Simulation summary

crystal & space group & case & functional & remark & result & experiment \\
\hline
Ir1 Sb1 Te1 & P2$_1$3 & Ir-site vacancy & r2SCAN with HSE06 band edges & - & (0/-) thermodynamic transition level above the valence band edge 0.73 eV; (0/-) thermodynamic transition level below the conduction band edge 0.53 eV; (-/2-) thermodynamic transition level above the valence band edge 0.83 eV; (-/2-) thermodynamic transition level below the conduction band edge 0.43 eV & - \\
theta-aluminium oxide & C2/m & Al self-interstitial & r2SCAN with HSE06 band edges & further charges may be stable & (3+/+) thermodynamic transition level above the valence band edge 4.57 eV; (3+/+) thermodynamic transition level below the conduction band edge 1.99 eV & - \\
ZnO & F-43m & N on O's site & r2SCAN with HSE06 band edges & further charges may be stable & (0/-) thermodynamic transition level above the valence band edge 1.69 eV; (0/-) thermodynamic transition level below the conduction band edge 0.71 eV & ZnO (P63mc): defect level above the valence band = 1.6 eV (for N, deep acceptor, (0/-1) transition, N on O site, photo-EPR), defect level above the valence band = 180 meV (for N, acceptor, photoluminescence) \\
Al4 Se7 Sn1 & Pc & Se-site vacancy, Wyck. 2a, frac. coords. 0.37 0.42 0.69 & r2SCAN+rVV10 with HSE06 band edges & - & (2+/0) thermodynamic transition level above the valence band edge 0.78 eV; (2+/0) thermodynamic transition level below the conduction band edge 2.43 eV; (0/2-) thermodynamic transition level above the valence band edge 2.54 eV; (0/2-) thermodynamic transition level below the conduction band edge 0.67 eV & - \\
amorphous Zr$_{0.1667}$Si$_{0.1667}$O$_{0.6667}$ & - & Zr-site Ti, arithmetic mean over sites & DFT-HSE06 & this method failed its lab check; a learned potential made the glass & (+/0) thermodynamic transition level above the valence band edge 0.79 eV; (+/0) thermodynamic transition level below the conduction band edge 4.78 eV; (0/-) thermodynamic transition level above the valence band edge 4.40 eV; (0/-) thermodynamic transition level below the conduction band edge 1.17 eV & - \\
Co1 O6 Sc1 Sm2 & P2$_1$/c & O-site vacancy, crystallographic site 4e, x/a = 0.33, y/b = 0.03, z/c = 0.24 & DFT-HSE06 & further charges may be stable; 4f levels left out & (+/0) thermodynamic transition level above the valence band edge 3.06 eV; (+/0) thermodynamic transition level below the conduction band edge 1.24 eV & - \\
zinc-blende GaSb & F-43m & vacancy of Sb next to interstitial H & DFT-r2SCAN & v_Sb–H_i(-1) can rearrange into a lower defect; v_Sb–H_i(-3) can rearrange into a lower defect; v_Sb–H_i can rearrange into a lower defect; at or just beyond a band edge in HSE06 & (-/3-) thermodynamic transition level above the valence band edge 0.61 eV & - \\
monoclinic zirconium oxide & P2$_1$/c & Ca–Ta defect pair (Ca$_{\mathrm{Zr}}$–Ta$_{\mathrm{Zr}}$) & PBE0 & the host may rearrange around Ca_Zr–Ta_Zr(+1) & (+/-) thermodynamic transition level above the valence band edge 1.48 eV & - \\